Computed values

At the r2SCAN level, BeAl2SiN4 in I-4 shows a high-frequency dielectric constant ε∞ of 4.27, a lowest optical phonon frequency at Γ of 381 cm^-1, a top of the phonon spectrum at Γ with the LO–TO correction applied of 1000 cm^-1 and an average polar-mode frequency ⟨ω⟩ of 668 cm^-1.

According to r2SCAN and r2SCAN+rVV10, SnSe5 in C2/m has a high-frequency dielectric constant ε∞ of 14.9, an optical refractive index of 3.87, a birefringence Δn of 1.351, a below-gap reflectance of 0.347, an electronic dipole polarizability of 29.9 Å³ per formula unit and a max. polar LO freq. of 270 cm^-1.